Formula, Space group, Functional, Result
trigonal InAlGa4As6, "P3m1, trigonal", GFN1-xTB (tight binding), cell volume V (Z = 1) 284.5 Å³; volume per atom 23.71 Å³
trigonal Nb5VCN5, "P3m1, trigonal", DFT-PBEsol, unit cell volume 124.8 Å³; number of formula units Z 1
monoclinic BaGaAlO4, "C2, monoclinic", DFT (r2SCAN), cell volume V 429.8 Å³; number of formula units Z 4
trigonal SrCa2Hg3, "P-3m1, trigonal", DFT-PBEsol, unit-cell volume 164.1 Å³; number of atoms in the cell 6; volume per atom 27.34 Å³
monoclinic Sc8CoNi2, "C2/m, monoclinic", DFT (r2SCAN), unit-cell volume 427.5 Å³; number of atoms in the cell 22
hexagonal WMoSi2, "P-6m2, hexagonal", DFT (r2SCAN), unit cell volume 59.17 Å³; number of formula units Z 1
Li2AgGaSiS5, P21, hybrid DFT (HSE06), unit cell volume 406.2 Å³; number of formula units Z 2
Hf4ZrRh, P4/mmm, r2SCAN+SOC, unit-cell volume 124.2 Å³; number of formula units Z 1; volume per atom 20.70 Å³
orthorhombic Ni4TiSi3, "Cmm2, orthorhombic", MACE-MPA-0 (machine-learned potential), volume of the conventional unit cell 190.8 Å³; number of atoms in the cell 16
SrLaMgRuO6, P21, DFT (r2SCAN), conventional cell volume (Z = 2) 245.2 Å³
orthorhombic K2CuVSe4, "Fddd, orthorhombic", DFT (r2SCAN), unit cell volume 1786 Å³; number of formula units Z 8; volume per atom 27.90 Å³
tetragonal Pb3SnTe4, "P4/mmm, tetragonal", r2SCAN+rVV10, unit cell volume (Z = 1) 268.7 Å³
rhombohedral LiBiS2, "R-3m, rhombohedral", WC, conventional cell volume (hexagonal axes) 331.2 Å³; number of atoms in the cell 12; volume per atom 27.60 Å³
orthorhombic RuNiGe2, "Pmn21, orthorhombic", DFT-PBE, volume of the conventional unit cell 115.6 Å³; number of formula units Z 2; volume per atom 14.45 Å³
monoclinic Na9Sm6NbO16, "P2, monoclinic", hybrid DFT (HSE06), cell volume 452.2 Å³; number of atoms in the cell 32; volume per atom 14.13 Å³
TiMoWNiGe8, Pm, DFT-PBEsol, cell volume (12 atoms) 188.8 Å³
BaSnGeSbAs, P42, hybrid DFT (HSE06), unit cell volume (Z = 4) 634.8 Å³; volume per atom 31.74 Å³
HfMo2N3, P-3m1, DFT-PBE, conventional cell volume (Z = 2) 128.1 Å³
monoclinic Mo4Nb2N3, "C2/m, monoclinic", MACE-MPA-0 (machine-learned potential), volume of the unit cell (18 atoms) 229.0 Å³
tetragonal CdSiN2, "I-42d, tetragonal", r2SCAN+D4, unit cell volume (Z = 4) 187.5 Å³
rhombohedral Bi2Te3 (bismuth telluride), "R3m, rhombohedral", DFT (LDA), "volume of the conventional unit cell (hexagonal axes, Z = 3) 499.1 Å³"
hexagonal KLa2Pt3As3, "P-6m2, hexagonal", DFT (r2SCAN), conventional cell volume 214.9 Å³; number of atoms in the cell 9; volume per atom 23.88 Å³
trigonal Ga5AlAs6, "P3m1, trigonal", DFT-PBEsol, unit cell volume 272.6 Å³; number of formula units Z 1; volume per atom 22.71 Å³
Ba2GaTaO6, Fm-3m, vdW-DF-C09, unit cell volume (40 atoms) 523.5 Å³
tetragonal ScTaAu8, "P4/m, tetragonal", hybrid DFT (HSE06), unit cell volume 174.3 Å³; number of atoms in the cell 10; volume per atom 17.43 Å³
orthorhombic BaSrHfTiO6, "Pmm2, orthorhombic", DFT-PBE, unit cell volume 138.2 Å³; number of formula units Z 1
rhombohedral KGdTe2, "R-3m, rhombohedral", DFT-PBEsol, "unit cell volume (hexagonal axes, Z = 3) 418.4 Å³; volume per atom 34.86 Å³"
HfSi2N4, Cc, DFT-PBEsol, unit cell volume 298.9 Å³; number of atoms in the cell 28
GeO2, C2/m, DFT-PBEsol, volume of the conventional unit cell (Z = 24) 1545 Å³
rhombohedral GaBAsSb, "R3m, rhombohedral", PET-OMAD-S (machine-learned potential), "conventional cell volume (hexagonal axes, Z = 3) 235.0 Å³"
rock-salt ScSe, Fm-3m, DFT-PBE, conventional cell volume (8 atoms) 164.7 Å³
RbTlTe3, Cm, r2SCAN+rVV10, volume of the unit cell 364.9 Å³; number of atoms in the cell 10; volume per atom 36.49 Å³